crystal, space group, system, theory, remark, result
perovskite SrPuO3, -, -, r²SCAN+U, -, formation energy -3.38 eV per atom
La4ZnGa3, I4/mmm, "neutral Ga vacancy, site 4e at 0 0 0.25, Ga-rich", r2SCAN meta-GGA, -, formation energy before relaxation 1.51 eV
AgMnBr5, P1, -, r²SCAN+U+rVV10, -, formation energy -0.56 eV per atom
Cs3NaPb4(110) surface, Cmcm, "top layer 2 Cs, then Pb", r2SCAN meta-GGA, -, mean of the two principal surface stresses (tension positive) 0.3 N/m
Y2ScInN4, P4/mmm, -, DFT (PBEsol), -, C44 123.7 GPa; Hill-averaged Poisson ratio 0.221; vL (polycrystal) 7.389 km s⁻¹; vt (polycrystal) 4.421 km s⁻¹; elastic Debye temperature θD 616.1 K
YSc4S4, C2/m, -, r2SCAN meta-GGA, -, elastic constant C46 -13.6 GPa
TiRhCuGa, F-43m, -, r2SCAN meta-GGA, -, density of states at the Fermi level 0.75 per eV per atom
SrTaF7, P2_1/m, "oxygen-for-fluorine substitution, Wyckoff position 4f (0.19, 0.08, 0.64)", r²SCAN with HSE06 band edges, -, emission FWHM at 300 K for electron capture in charge state 0 0.86 eV
In0.1875Al0.25Ga0.5625N/GaN (substrate: GaN(0001)), -, -, HSE06 + SOC, -, CBO (GaN relative to In0.1875Al0.25Ga0.5625N) 0.218 eV; theoretical energy gap of In0.1875Al0.25Ga0.5625N 3.03 eV; theoretical energy gap of GaN 3.22 eV
Rb3Na2I5, Immm, -, DFT (PBEsol), -, vt (polycrystal) 1.277 km s⁻¹; elastic Debye temperature θD 124.0 K
LaNiRhSnAs, P4/nmm, -, r2SCAN meta-GGA, -, number of 5d electrons per lanthanum atom in filled states 2.1; centre of gravity of the occupied La 5d states with respect to the Fermi energy -2.61 eV; number of 4f electrons per lanthanum atom in filled states 0.2; centre of gravity of the occupied La 4f states with respect to the Fermi energy -1.77 eV; number of 3d electrons per nickel atom in filled states 8.9; centre of gravity of the occupied Ni 3d states with respect to the Fermi energy -1.66 eV
amorphous Hf18.18Si18.18N18.18O45.45 (at.%), -, vacant nitrogen site, HSE06 hybrid DFT, this method missed its lab check in oxides; a learned potential made the glass; only 2 of 6 sites gave a value, "σ of the vertical level E − EV over sites, q = +1 → 0 0.12 eV"